V4PbSiN2 (P2/m, no. 10); PBEsol+DMFT; electronic specific heat coefficient Cel/T: 23.592 mJ/(mol K²)
TiPtTe4 (P-3m1, no. 164); PBEsol+DMFT; electronic specific heat coefficient Cel/T: 7.548 mJ/(mol K²)
VIr2 (I41/amd); PBEsol+DMFT; electronic specific heat coefficient Cel/T: 9.489 mJ/(mol K²)
TaNbGe (Fmmm, no. 69), under uniaxial strain of -2% in the [001] direction; PBEsol+DMFT; electronic specific heat coefficient Cel/T: 4.230 mJ/(mol K²)
titanium(II) telluride (TiTe) (P4/nmm, no. 129); PBEsol+DMFT; electronic specific heat coefficient Cel/T: 3.218 mJ/(mol K²)
Ni2CuAuSe8 (C2/m, no. 12); PBEsol+DMFT; electronic specific heat coefficient Cel/T: 16.18 mJ/(mol K²)
YFe4Si2 (P42/mnm), (100) surface, 7.0 Å film; PBEsol+DMFT; electronic specific heat coefficient Cel/T: 105.77 mJ/(mol K²)
SrRu2Ge2 (I4/mmm); PBEsol+DMFT; electronic specific heat coefficient Cel/T: 5.370 mJ/(mol K²)
AgFeSnSe4 (Imma, no. 74); PBEsol+DMFT; electronic specific heat coefficient Cel/T: 31.493 mJ/(mol K²)
Ir2Co8NiPt (C2, no. 5); PBEsol+DMFT; electronic specific heat coefficient Cel/T: 130.3 mJ/(mol K²)
VSn4Te10 (P-3m1, no. 164), uniaxial [11-20] strain of -3%, laterally clamped; PBEsol+DMFT; electronic specific heat coefficient Cel/T: 75.46 mJ/(mol K²)
SrNi2P2 (I4/mmm, no. 139), +2.4% equibiaxial strain in (110); PBEsol+DMFT; electronic specific heat coefficient Cel/T: 8.330 mJ/(mol K²)
Ti2WAl3 (P2/m); PBEsol+DMFT; electronic specific heat coefficient Cel/T: 13.578 mJ/(mol K²)
TiNbVSn (F-43m, no. 216), (110) slab, 4.5 Å thick film; PBEsol+DMFT; electronic specific heat coefficient Cel/T: 17.316 mJ/(mol K²)
Mg3RhGa2 (Immm, no. 71); PBEsol+DMFT; electronic specific heat coefficient Cel/T: 6.330 mJ/(mol K²)
LaTi2Ga2 (I4/mmm, no. 139); PBEsol+DMFT; electronic specific heat coefficient Cel/T: 30.815 mJ/(mol K²)
VReSe3Te (Pm, no. 6), (001)-plane biaxial strain: -3%, cell clamped out of plane; PBEsol+DMFT; electronic specific heat coefficient Cel/T: 4.722 mJ/(mol K²)
NbAuAl (P63/mmc, no. 194); PBEsol+DMFT; electronic specific heat coefficient Cel/T: 6.267 mJ/(mol K²)
Ta5Mo2 (C2/m), (001) surface, 7.2 Å film; PBEsol+DMFT; electronic specific heat coefficient Cel/T: 17.381 mJ/(mol K²)
BaMnP (P4/nmm, no. 129); PBEsol+DMFT; electronic specific heat coefficient Cel/T: 31.53 mJ/(mol K²)
Ba2PtNi3 (R-3m, no. 166); PBEsol+DMFT; electronic specific heat coefficient Cel/T: 9.558 mJ/(mol K²)
CaTiIr2 (P4/mmm); PBEsol+DMFT; electronic specific heat coefficient Cel/T: 3.428 mJ/(mol K²)
Fe3MnB2 (Fmm2, no. 42); PBEsol+DMFT; electronic specific heat coefficient Cel/T: 86.22 mJ/(mol K²)
ScMnC2 (P4/nmm, no. 129); PBEsol+DMFT; electronic specific heat coefficient Cel/T: 15.968 mJ/(mol K²)